Crystal; Symmetry; Case; Functional; Remark; Result
Te₇Se₂; No. 13; temperature: 300, bands: hse06, carriers: holes, doping: 19; strained cells' levels (r2SCAN, without spin-orbit coupling); -; holes' deformation potential 1.2 eV
La(CN₂)Cl; No. 11; -; AMSET without the carriers' screening of phonons (r2SCAN's bands fitted to HSE06's, with spin-orbit coupling); -; "mobility of electrons at 900 K by AMSET 1 cm²/(V s); peak power factor with electrons at 900 K by AMSET 3.4 μW/(cm K²); Seebeck coefficient with 10¹⁹ electrons per cm³ at 900 K by AMSET -512 μV/K; peak figure of merit with electrons at 900 K for an assumed lattice 0.27; mobility of electrons at 900 K by AMSET along the second-best axis 1 cm²/(V s); rate at which polar phonons scatter electrons in the pure crystal at 900 K 940.8 per ps"
NiCu₅; No. 155; -; hybrid DFT (HSE06); -; density of states within about 0.2 eV of the Fermi level 0.284 states/eV per atom
Cs₂(H₃PO₄)(SeO₄); No. 14; -; DFT (r2SCAN); -; "field gradient Vzz (P) -4.72 ×10²¹ V/m²; field gradient's asymmetry (P) 0.18; field gradient Vzz (Se) -2.50 ×10²¹ V/m²; field gradient's asymmetry (Se) 0.46"
UIr₃B₂; No. 191; -; DFT (r2SCAN); -; "interband ε2 (0.5 eV) 65; interband ε2 (0.75 eV) 69; interband ε2 (1 eV) 42; interband ε2 (1.25 eV) 27; interband ε2 (1.5 eV) 23; interband ε2 (2 eV) 24"
Ba₃CrN₄; No. 61; -; DFT (r2SCAN); -; "energy above hull 0.0 meV/atom; cohesive energy 4.63 eV/atom; density 5.43 g/cm³"
MgTiZn; No. 129; in the MgHfZn lattice; PBEsol+DMFT; -; "largest lasting moment of a d shell in the paramagnet 0.276 μB; largest instantaneous moment of a d shell 1.740 μB; mass enhancement of the quasiparticles 1.237"
Ag₃ReBr₂Cl₆; No. 12; -; r2SCAN+rVV10; -; magnetic moment 0.2 μB/atom
Bi₂TeS₂; No. 160; tellurium-on-bismuth antisite, 3a site (0, 0, 0), most favorable growth conditions for the defect; r2SCAN+rVV10 with HSE06 band edges; -; "formation energy with Fermi level at valence band top (charge +1) -0.30 eV; formation energy with Fermi level at valence band top (charge 0) 0.86 eV; formation energy with Fermi level at valence band top (charge -1) 2.16 eV"
Ba2RhPt3Sb4; P-4m2; -; DFT (r2SCAN); -; "field gradient Vzz (Ba) 1.22 ×10²¹ V/m²; field gradient's asymmetry (Ba) 0.48; quadrupole coupling size (Ba) 6.95 MHz; highest NQR line (Ba) 3.61 MHz; field gradient Vzz (Rh) 2.02 ×10²¹ V/m²; field gradient's asymmetry (Rh) 0.00"
La3Hf2ScGa6; Cmmm; -; DFT (r2SCAN); -; "density 7.723 g/cm³; mean distance to the nearest neighbour 2.935 Å; lattice constant a 5.062 Å; lattice constant b 15.09 Å; lattice constant c 6.963 Å; mean distance from Sc to its 8 nearest neighbours 2.893 Å"
Sc₄Mg₂Zr; No. 65; -; DFT (r2SCAN); -; "interband ε2 (3 eV) 10; interband ε2 (5 eV) 3.7"
Sr2PdIn3; P63/mmc; -; DFT (r2SCAN); -; "reflectance (450 nm) 54 %; reflectance (550 nm) 51 %; reflectance (633 nm) 54 %; reflectance (650 nm) 56 %"
Rb4NaNp3S8; R-3m; -; r2SCAN+rVV10; -; net spin moment (with spin-orbit coupling) 9.60 μB per formula unit
LaPd₂BiAs; No. 129; -; DFT (r2SCAN); -; "field gradient Vzz (La) -4.68 ×10²¹ V/m²; field gradient's asymmetry (La) 0.00; quadrupole coupling size (La) 23.3 MHz; highest NQR line (La) 5.00 MHz; field gradient Vzz (Bi) 9.11 ×10²¹ V/m²; field gradient's asymmetry (Bi) 0.00"
KFe2Br8; C2/m; -; r2SCAN+U+rVV10; -; volume 37 Å³/atom
Ca4Al2Si2O11; C2; -; DFT (r2SCAN); -; "density 3.62 g/cm³; energy above competing phases 34 meV/atom; cohesive energy 6.24 eV/atom"
GeSeS; No. 14; for T = 300 K; r2SCAN+rVV10; -; "median speed (heat carriers along the worst direction) 0.97 km/s; median lifetime (heat carriers along the worst direction) 19 ps"
strontium arsenide; No. 62; -; r2SCAN+rVV10; -; "mean Bader basin volume (Sr) 21.7 Å³; mean Bader basin volume (As) 46.7 Å³"
gamma''-NbNi3; I4/mmm; +1% uniaxial strain along [110]; DFT-PBEsol; without LO-TO splitting; highest zone-center phonon 248 cm-1
CdGeN2; Pna21; -; DFT (r2SCAN); -; electron effective mass 0.16 m_e
Tm₃CuSi₃; No. 12; -; DFT (r2SCAN); -; volume 19 Å³/atom
Sr₂ZnSbP; No. 11; -; r2SCAN+SOC; The undoped crystal's own electrons and holes change the coefficient by 10 μV/K or more up to 10¹⁸ per cm³ at 900 K, and the second set's often at heavier doping and lower temperature too. Those values hang on the gap, and on giving electrons and holes the same relaxation time. r2SCAN usually makes a gap too narrow. HSE06 gives these bands a gap of 0.97 eV; "undoped Seebeck coefficient with scattering by density of states (600 K) 561 μV/K; undoped Seebeck coefficient with scattering by density of states (900 K) 378 μV/K"
La₃TaO₇(110) [Cmcm]/Li₂Te(111) [Fm3̄m] heterostructure; -; -; r2SCAN+rVV10 with HSE06 band edges; -; "valence offset (film less substrate) -1.63 eV; conduction offset (film less substrate) 0.38 eV"
Li₆PbZnGa₄F₂₄; No. 149; -; r2SCAN+rVV10; -; magnetic moment 0.0 μB/atom
RhIrGaAl; No. 216; -; DFT (r2SCAN); -; "interband ε2 (3 eV) 13; interband ε2 (5 eV) 5.5"
Ga2GeTe; I-42d; holes; r2SCAN+SOC; The undoped crystal's own electrons and holes change the coefficient by 10 μV/K or more up to 10¹⁸ per cm³ at 900 K, and the second set's often at heavier doping and lower temperature too. Those values hang on the gap, and on giving electrons and holes the same relaxation time. r2SCAN usually makes a gap too narrow. HSE06 gives these bands a gap of 1.00 eV; "Seebeck coefficient at 600 K (doping 1e+18 per cm³) 516 μV/K; Seebeck coefficient at 600 K (doping 1e+19 per cm³) 326 μV/K; Seebeck coefficient at 600 K (doping 1e+20 per cm³) 161 μV/K; Seebeck coefficient at 600 K (doping 1e+21 per cm³) 67 μV/K"
monoclinic zirconia; -; migration of the palladium interstitial, charge state +2; RPA+ on HSE06's orbitals; this method missed its lab check; migration barrier (within the (1 0 0) plane) 3.69 eV
InSb(100) [F4̄3m]/BaAgP(101̄0) [P6₃/mmc] heterostructure, lattice match 2; -; -; r2SCAN+rVV10 with HSE06 band edges; -; "valence offset (film less substrate) -0.271 eV; conduction offset (film less substrate) -0.917 eV"
Al₃Ni₄; No. 139; -; DFT (r2SCAN); -; density of states within about 0.2 eV of the Fermi level 0.589 states/eV per atom
Li₆CuB₄O₁₀; No. 1; -; r2SCAN+U; -; "electrons per atom (filled shells, Cu 3d) 9.2; band centre from the valence band top (filled shells, Cu 3d) -3.20 eV; electrons per atom (filled shells, B 2p) 1.1; band centre from the valence band top (filled shells, B 2p) -4.89 eV; electrons per atom (filled shells, O 2p) 5.1; band centre from the valence band top (filled shells, O 2p) -3.14 eV"
antimony; No. 141; -; r2SCAN+rVV10; -; resistivity times mean free path along worst axis 7.70 ×10⁻¹⁶ Ω m²